Simulation summary

* MgO8P2SnSr (P-1), T = 300 K: DFT-r2SCAN lattice thermal conductivity along the a axis within a single 100 nm grain 1.1 W/m·K, grain-interior phonon thermal conductivity parallel to b at 100 nm grain size 1.2 W/m·K, lattice contribution to the thermal conductivity along c within one grain of size 100 nm 0.98 W/m·K
* AuSnSrZn2 (Imm2): DFT-r2SCAN interband part of Im ε(ω) at a photon energy of 0.5 eV 34, interband part of Im ε(ω) at a photon energy of 0.75 eV 28, interband part of Im ε(ω) at a photon energy of 1 eV 19, interband part of Im ε(ω) at a photon energy of 1.25 eV 22, interband part of Im ε(ω) at a photon energy of 1.5 eV 23, interband part of Im ε(ω) at a photon energy of 2 eV 22